Computed values

Sr₂RhFeSi₂ (P4̄m2) | vdW-DF3-opt2 | density of states within about 0.2 eV of the Fermi level 0.750 states/eV per atom
PtCu (I4₁/amd), (001)-oriented surface, thickness t = 15.2 Å | r2SCAN+SOC | density of states within about 0.2 eV of the Fermi level 0.890 states/eV per atom
BaYPt4 (F-43m) | LDA (VWN) | density of states within about 0.2 eV of the Fermi level 0.726 states/eV per atom
Ta₂CTe₂ (R3̄m) | HSE06+D3(BJ) | density of states within about 0.2 eV of the Fermi level 0.152 states/eV per atom | shear modulus (Hill average) 49.44 GPa | Young's modulus (Hill average) 124.7 GPa | elastic constant C11 264.9 GPa | elastic constant C12 40.16 GPa | elastic constant C13 35.72 GPa
CrCu₂Pd (Fm3̄m) | LDA (VWN) (remark: not the ground state) | density of states within about 0.2 eV of the Fermi level 1.111 states/eV per atom | mean Fermi velocity 2.455 10⁵ m/s | spin polarisation near the Fermi level 51.34 % | largest spin moment on one atom 3.079 μB
AuCu7 (Fm-3m) | AM05 | density of states within about 0.2 eV of the Fermi level 0.304 states/eV per atom
MgLuPd₄In₂ (R3̄m), uniaxial [0001] strain of -0.75% | GGA-PBEsol | density of states within about 0.2 eV of the Fermi level 0.366 states/eV per atom | energy relative to the unstrained cell 0.460 meV/atom | uniaxial stress, positive in tension -1.348 GPa
vanadium digermanide (VGe₂) (P6₂22) | MS-PBEl | density of states within about 0.2 eV of the Fermi level 0.619 states/eV per atom
U₂BiN₂ (I4/mmm), +0.8% (001) biaxial strain | HSE | density of states within about 0.2 eV of the Fermi level 0.481 states/eV per atom | spin polarisation near the Fermi level 55.01 % | largest spin moment on one atom 1.406 μB
TiWSi (P4/nmm) | HSE | density of states within about 0.2 eV of the Fermi level 0.564 states/eV per atom
La₃ZnIn₂ (P3̄m1), (101̄0)-oriented surface, thickness t = 9.4 Å | r2SCAN+SOC | density of states within about 0.2 eV of the Fermi level 0.812 states/eV per atom
LaAgAl₄Ge₂ (R3̄m), (101̄0)-oriented surface, thickness t = 6.1 Å | mBEEF (remark: doubtful) | density of states within about 0.2 eV of the Fermi level 0.303 states/eV per atom
BaPdZnIn (R3m) | r2SCAN+rVV10 | density of states within about 0.2 eV of the Fermi level 0.493 states/eV per atom | mean Fermi velocity 5.077 10⁵ m/s
Zr2Au4Cd3 (C2/m) | r²SCAN | density of states within about 0.2 eV of the Fermi level 0.417 states/eV per atom
Ni2Cu (I41/amd), (001) surface, 15.7 Å film | r²SCAN | density of states within about 0.2 eV of the Fermi level 0.937 states/eV per atom | largest spin moment on one atom 0.707 μB
Pt₂CuAl₂ (P3m1), keeping the Ni₂CuAl₂ lattice | GGA-PBEsol | density of states within about 0.2 eV of the Fermi level 0.398 states/eV per atom | Drude plasma energy (mean over directions) 6.724 eV | Drude plasma energy (in the basal plane) 7.509 eV | Drude plasma energy (along c) 4.783 eV | resistivity times mean free path, ρλ (mean over directions) 9.060 10⁻¹⁶ Ω m² | resistivity times mean free path, ρλ (in the basal plane) 7.544 10⁻¹⁶ Ω m²
Nb5CrMn4 (P4/mmm), -1.5% biaxial strain in the (001) plane | GGA-PBEsol | density of states within about 0.2 eV of the Fermi level 0.637 states/eV per atom | largest spin moment on one atom 0.056 μB | energy relative to the unstrained cell 10.17 meV/atom | mean in-plane stress, positive in tension -7.680 GPa
TaNi₆Cd (P4/mmm), keeping the TaNi₆In lattice | rev-vdW-DF2 | density of states within about 0.2 eV of the Fermi level 0.890 states/eV per atom
Ag2TcI6 (R-3), sheet, 1 layer | rev-vdW-DF2 | density of states within about 0.2 eV of the Fermi level 1.345 states/eV per atom
MgMnNi₄Au₂N₂ (I4/mmm), -2% (100) biaxial strain | vdW-DF-cx (remark: not the ground state) | density of states within about 0.2 eV of the Fermi level 0.511 states/eV per atom | spin polarisation near the Fermi level -1.11 % | largest spin moment on one atom 3.058 μB
Fe5Pt3 (P4/mmm) | WC | density of states within about 0.2 eV of the Fermi level 1.048 states/eV per atom | spin polarisation near the Fermi level -44.98 % | largest spin moment on one atom 2.737 μB
Sc₃Hf₂N₄ (R3̄m), uniaxial [0001] strain of +1% | r2SCAN-L | density of states within about 0.2 eV of the Fermi level 0.331 states/eV per atom
HfRh₄In₂Si (P4/mmm) | HSE | density of states within about 0.2 eV of the Fermi level 0.364 states/eV per atom
KZn₂Cd₂As₃ (R3̄m) | r²SCAN | density of states within about 0.2 eV of the Fermi level 0.051 states/eV per atom
SrRuPF (P4/nmm), (100)-oriented surface, thickness t = 10.0 Å | HISS | density of states within about 0.2 eV of the Fermi level 0.108 states/eV per atom
CaIr2In2 (I4/mmm), started as I4/mmm | DFT-LDA | density of states within about 0.2 eV of the Fermi level 0.437 states/eV per atom
fcc nickel, (111)-oriented surface, thickness t = 8.0 Å | DFT-LDA | density of states within about 0.2 eV of the Fermi level 1.825 states/eV per atom | spin polarisation near the Fermi level -79.82 % | largest spin moment on one atom 0.671 μB
TaMoSe₂Te₂ (P3m1), +0.8% (0001) biaxial strain | BEEF-vdW | density of states within about 0.2 eV of the Fermi level 0.500 states/eV per atom | energy relative to the unstrained cell 1.380 meV/atom | mean in-plane stress, positive in tension 1.205 GPa
MoIr5 (Cmmm) | GAM | density of states within about 0.2 eV of the Fermi level 0.782 states/eV per atom | shear modulus (Hill average) 226.1 GPa | Young's modulus (Hill average) 546.3 GPa | Poisson's ratio (Hill average) 0.208 | longitudinal speed of sound in a polycrystal 5.510 km/s | transverse speed of sound in a polycrystal 3.345 km/s
Ta₃Ru₄Cu (Pmmm), uniaxial ε_[001] = +4.5%, ε_⊥ = 0 | GGA-PBEsol | density of states within about 0.2 eV of the Fermi level 0.345 states/eV per atom | energy relative to the unstrained cell 32.17 meV/atom | uniaxial stress, positive in tension 14.90 GPa
CuSi (P6₃/mmc) | HSE (remark: doubtful) | density of states within about 0.2 eV of the Fermi level 0.306 states/eV per atom
TiV₅ (Cmmm), (100)-oriented surface, thickness t = 6.4 Å | GGA-PBEsol | density of states within about 0.2 eV of the Fermi level 1.675 states/eV per atom